At the r²SCAN+rVV10 level, cubic K₂SiBr₆ (No. 225) shows a magnetic moment of 0.00 μB/formula unit. At the r²SCAN+rVV10 level, orthorhombic CuLaPbSe₂S (No. 63) shows a M_tot per f.u. of 0.00 μ_B. According to DFT (r2SCAN), orthorhombic NpCuLa₂S₅ (No. 36) has a M_tot per f.u. of 3.95 μ_B. At the DFT (r2SCAN) level, tetragonal RuCrSr₃O₇ (No. 107) shows a net moment of 0.07 μB/formula unit. At the DFT (r2SCAN) level, ZrNi4Sb (F-43m) shows a total magnetic moment per formula unit of 1.10 μB. At the DFT (PBEsol) level, monoclinic ZrMgAc₂O₆ (No. 14) shows a magnetic moment per formula unit of 0.00 μB. According to DFT (r2SCAN), hexagonal Zn₃Ag (No. 187) has a total spin moment of 0.00 μB per formula unit. According to DFT-LDA, cubic AlNiCoRu (No. 216) (remark: another spin order may be lower) has a total spin moment of 1.65 μB per formula unit. According to DFT-LDA, tetragonal Rh₂NpGe₂ (No. 139) has a magnetic moment of 4.05 μB/formula unit. According to r²SCAN+U+rVV10, tetragonal MnCs₃Cl₅ (No. 140) (remark: the magnetic order is undecided) has a net magnetic moment of 0.00 μB/formula unit. According to DFT (r2SCAN), tetragonal NbCrBa₂S₄O₂ (No. 139) (remark: not the ground state) has a magnetic moment of 3.0 μB/formula unit. At the DFT (r2SCAN) level, cubic Be₂Ni₆Zr₃ (No. 229) shows a net magnetic moment of 0.00 μB/formula unit. At the DFT (PBE) level, La2Mn2RhSi5 (Ibam) (remark: another spin order may be lower) shows a total spin moment of 4.08 μB/formula unit. According to revPBE, cubic MoFe (No. 221) (remark: another spin order may be lower) has a total magnetic moment per formula unit of 2.03 μB. According to r²SCAN+U, monoclinic FeTl₃F₆ (No. 14) has a total magnetic moment per formula unit of 0.00 μB. At the DFT (r2SCAN) level, hexagonal TiSc₃C₂ (No. 194) (remark: the magnetic order is undecided) shows a net magnetic moment of 0.64 μB per formula unit.